r²SCAN+U run on monoclinic Nb2MoO6 in C2/m finished: field gradient Vzz (Nb) = 7.67 ×10²¹ V/m², field gradient's asymmetry (Nb) = 0.62, quadrupole coupling size (Nb) = 59.3 MHz, highest NQR line (Nb) = 9.57 MHz, field gradient Vzz (Mo) = 5.14 ×10²¹ V/m², field gradient's asymmetry (Mo) = 0.73
DFT (r2SCAN) run on tetragonal Ba2SbO4 in I4/mmm finished: field gradient Vzz (Ba) = -6.63 ×10²¹ V/m², field gradient's asymmetry (Ba) = 0.00, quadrupole coupling size (Ba) = 37.8 MHz, highest NQR line (Ba) = 18.9 MHz, field gradient Vzz (Sb) = -6.57 ×10²¹ V/m², field gradient's asymmetry (Sb) = 0.00
DFT (r2SCAN) run on orthorhombic K2Ag2Au in Immm finished: field gradient Vzz (K) = -1.38 ×10²¹ V/m², field gradient's asymmetry (K) = 0.50, quadrupole coupling size (K) = 2.01 MHz, highest NQR line (K) = 1.04 MHz, field gradient Vzz (Ag) = 13.5 ×10²¹ V/m², field gradient's asymmetry (Ag) = 0.58
DFT (r2SCAN) run on Sr2MgPt3Ga4 in P-4m2 finished: field gradient Vzz (Sr) = 3.77 ×10²¹ V/m², field gradient's asymmetry (Sr) = 0.09, quadrupole coupling size (Sr) = 27.8 MHz, highest NQR line (Sr) = 4.63 MHz, field gradient Vzz (Mg) = 0.26 ×10²¹ V/m², field gradient's asymmetry (Mg) = 0.00